TaFeIrPt (space group Pmmm, orthorhombic) by r²SCAN+SOC => Ir orbital magnetic moment (spin quantization axis along a) 0.004 Bohr magnetons, Pt orbital magnetic moment (spin quantization axis along a) 0.002 Bohr magnetons